DFT results

1. hexagonal AlYMg (space group P63/mmc): HSEsol+SOC volume of the conventional unit cell 138.5 Å³, number of atoms in the cell 6, volume per atom 23.08 Å³
2. RhTe (space group R-3m): r2SCAN+rVV10 unit cell volume (hexagonal axes) 261.5 Å³, number of formula units Z 6
3. monoclinic Os2P2NCl (space group Pc): SevenNet-l3i5+D3(BJ) (machine-learned potential) cell volume V (Z = 2) 165.7 Å³
4. orthorhombic ZrLiAs (space group Pnma): DFT-r2SCAN cell volume V (12 atoms) 202.6 Å³
5. monoclinic K2Mg2SbBi (space group P21/m): MACE-MPA-0 (machine-learned potential) unit cell volume 404.0 Å³, number of atoms in the cell 12
6. orthorhombic Zn5NiSc6 (space group Immm): DFT-PBEsol volume of the unit cell (Z = 2) 420.3 Å³
7. orthorhombic Os2Si3 (space group Pbcn): revPBE+D3 volume of the conventional unit cell 547.2 Å³, number of formula units Z 8
8. Ag2HgSiSe4 (space group I-42m): DFT-r2SCAN unit cell volume 413.4 Å³, number of formula units Z 2, volume per atom 25.84 Å³
9. monoclinic YHO2: DFT-PBEsol unit-cell volume (Z = 2) 86.47 Å³, volume per atom 10.81 Å³
10. trigonal IrGe4 (space group P3121): HISS unit-cell volume (15 atoms) 256.7 Å³, volume per atom 17.11 Å³
11. monoclinic FeMnSi2 (space group P21): OFR2 volume of the conventional unit cell 87.52 Å³, number of formula units Z 2
12. tetragonal ZnCo4Ti5 (space group P4/mmm): DFT-r2SCAN volume of the conventional unit cell 137.3 Å³, number of atoms in the cell 10